PET-MAD-S 1.6 (machine-learned potential) gives Sr6SnS8 (space group Fm-3m) (remark: without LO-TO splitting) a highest zone-center phonon of 266 cm⁻¹.
HSE06 gives GdBiF6 (space group Amm2) a computed least direct gap of 6.53 eV and a computed band gap with spin-orbit coupling of 5.57 eV.
r2SCAN gives CaPtCu (space group Imma) a permittivity at 633 nm (ε1) of -6.0 and a permittivity at 633 nm (ε2) of 16.
GAM predicts that MgTiAuAg(110) (space group F-43m) (t_film = 9.1 Å) has a density of states within about 0.2 eV of the Fermi level of 0.936 states/eV per atom.
optPBE-vdW predicts that HfZrSi2O8 (space group I-4) ((001) biaxial strain, ε_∥ = +2.4%, ε_⊥ = 0) has an energy relative to the unstrained cell of 19.86 meV/atom and a mean in-plane stress, positive in tension of 13.04 GPa.
MACE-MPA-0 (machine-learned potential) predicts that CaNiGa6 (space group P4/mmm) has a shear modulus (Hill average) of 30.22 GPa, a Young's modulus (Hill average) of 77.53 GPa, an elastic constant C11 of 100.8 GPa, an elastic constant C12 of 28.98 GPa, an elastic constant C13 of 42.65 GPa and an elastic constant C33 of 107.2 GPa.
r2SCAN gives Ni2Pt (space group Cmcm) a colour CIELAB (L*) of 87, a colour CIELAB (a*) of 1, a colour CIELAB (b*) of 1 and a colour CIELAB (C*) of 1.
PET-OMAD-S (machine-learned potential) predicts that CuAuCdSnTe4 (space group I-4) has a formation energy of -0.1 eV per atom.
r2SCAN+rVV10 gives La4RhTe2Se (space group P2/m) a resistivity times mean free path along worst axis of 52.1 ×10⁻¹⁶ Ω m².
vdW-DF-cx predicts that 3R-WS2 (space group R3m) (+4.5% shear strain between [11-20] and [0001]) has an energy relative to the unstrained cell of 2.424 meV/atom and a shear stress of 0.948 GPa.
r2SCAN gives Sn in place of Si at the interface of CoSi2(111) on Si(111), type B (1.95×10¹⁴ per cm²) (remark: the contact is strongly strained; an idealized interface; this method failed its lab check) an energy relative to the main interface site (in place of Si, in the interior of CoSi2) of 1.07 eV.
HLE16 predicts that gallium-site lead (site 4 of 4) in Ga4SeS3 (space group C2/m) (sublattice concentration 1/24) has a net spin moment of the cell of 0.997 μB and a largest spin moment on one atom of 0.248 μB.
r2SCAN predicts that the 121Sb Mössbauer parameters of Rh2PtSb (space group P4/mmm) has an isomer shift against InSb (Sb) of 1.51 mm/s, a quadrupole coupling (Sb) of 2.83 mm/s, a field gradient Vzz (Sb) of -6.44 ×10²¹ V/m² and a field gradient's asymmetry (Sb) of 0.00.
r2SCAN+rVV10 predicts that Cmcm TlI(010) covered by Pnma NiGe(001) (remark: this method failed a lab check: work of separation) has a work of separation of 0.541 J/m².
r2SCAN gives Ti3TaIn2 (space group P4/mmm) a states at the Fermi level of 0.41 per eV per atom.
r2SCAN+rVV10 with HSE06 band edges gives the P6_3/mmc BN(0001)/F-43m AlSb(110) heterojunction a valence offset (film less substrate) of -1.72 eV and a conduction offset (film less substrate) of 2.25 eV.
r2SCAN + SOC predicts that electron transport in Ca2(BO3)Cl (space group P2_1/c) has a Seebeck coefficient at 300 K (doping 1e+18 per cm³) of -404 μV/K, a Seebeck coefficient at 300 K (doping 1e+19 per cm³) of -214 μV/K, a Seebeck coefficient at 300 K (doping 1e+20 per cm³) of -71 μV/K and a Seebeck coefficient at 300 K (doping 1e+21 per cm³) of -37 μV/K.
LDA gives WAs2 (space group P6_422) a lowest optical phonon at the zone centre (negative if imaginary) of -87.36 cm⁻¹.
PET-OMat-S (machine-learned potential) predicts that CaSc2Pt3 (space group P4/mmm) has a lowest optical phonon at the zone centre (negative if imaginary) of 51.27 cm⁻¹.
PBEsol predicts that Mg3NBi (space group Pm-3m) (at 20 GPa) has a lowest optical phonon at the zone centre (negative if imaginary) of 183.6 cm⁻¹, a mean lattice thermal conductivity at 300 K of 13.73 W/(m K) and a mean lattice thermal conductivity at 300 K with a single isotope of each element of 14.41 W/(m K).
r2SCAN + SOC predicts that electrons in CsCd(NO2)3 (space group R3) (remark: The electrons are so heavy that they may hop rather than move in bands, which the calculation assumes) has a Seebeck coefficient at 600 K (doping 1e+18 per cm³) of -890 μV/K, a Seebeck coefficient at 600 K (doping 1e+19 per cm³) of -691 μV/K, a Seebeck coefficient at 600 K (doping 1e+20 per cm³) of -493 μV/K and a Seebeck coefficient at 600 K (doping 1e+21 per cm³) of -293 μV/K.
r2SCAN+rVV10 predicts that NaCl-type GdTe has a largest spin moment within a sphere of 7.15 μB.
r2SCAN+U gives CsCaPuF6 (space group Imma) a sizes of spin moments (with spin-orbit coupling, Pu) of 4.22 μB and a net spin moment (with spin-orbit coupling) of 4.86 μB per formula unit.
r2SCAN predicts that InMo6S8 (space group R-3) has an elastic constant (C11) of 97.7 GPa, an elastic constant (C12) of 49.4 GPa, an elastic constant (C13) of 53.9 GPa, an elastic constant (C33) of 142 GPa, an elastic constant (C44) of 30.3 GPa and an elastic constant (C14) of 19.1 GPa.
r2SCAN gives the (110) surface of Ge3O4 (space group P42/mbc) (ending in Ge over O, from the bulk band edges) a surface electron affinity of 2.4 eV.
WC predicts that Co3CuInBi (space group P3m1) has a magnetic moment of 0.2 μB per atom.
r2SCAN predicts that MoMnIr2 (space group P4/mmm) has a log moment slope with log volume of 2.06 and a hydrostatic bulk modulus of 259 GPa.
r2SCAN predicts that Hf4CuGaC2 (space group P-6m2) has a density of 11.5 g/cm³.
r2SCAN predicts that BiSbTeO6 (space group P-31c) has a bulk over shear modulus of 3.49, a longitudinal sound speed of 5.03 km/s, a transverse sound speed of 2.29 km/s, a mean sound speed of 2.58 km/s, a Debye temperature of 316 K and a minimum lattice thermal conductivity of 0.90 W/(m K).
r2SCAN+rVV10 with HSE06 band edges predicts that a hydrogen vacancy in C10H18N2O8Zn (space group P2_1/c) (site multiplicity 4, Wyckoff letter e, coordinates 0.16 0.24 0.94) has a transition level above valence band (+1/0) of 0.59 eV, a transition level below conduction band (+1/0) of 4.01 eV, a transition level above valence band (0/-1) of 3.14 eV and a transition level below conduction band (0/-1) of 1.46 eV.
r2SCAN gives SrPdZn2In (space group Imm2) a density of states within about 0.2 eV of the Fermi level of 0.508 states/eV per atom, a Drude plasma energy (mean over directions) of 5.556 eV and a resistivity times mean free path, ρλ (mean over directions) of 12.22 10⁻¹⁶ Ω m².
r2SCAN gives LiTiO(PO4) (space group Pnma) an electron density of states mass of 14 m_e, an effective density of conduction states at 300 K of 1.4e+21 per cm³, a distance to the next conduction band of 0.00 eV, a hole mass of 2.9 m_e, a hole density of states mass of 5.2 m_e and an effective density of valence states at 300 K of 2.9e+20 per cm³.